Simulation summary

Ca₂Pd₂Zn₁₅ (R-3m, No. 166) was studied in r2SCAN meta-GGA, where its ΔE_hull equals 12 meV/atom, its cohesive energy equals 2.12 eV/atom, its N(EF) equals 0.25 per eV per atom, its unrenormalized Sommerfeld coefficient γ0 equals 11.2 mJ/(mol K²) and its theoretical density equals 7.05 g/cm^3.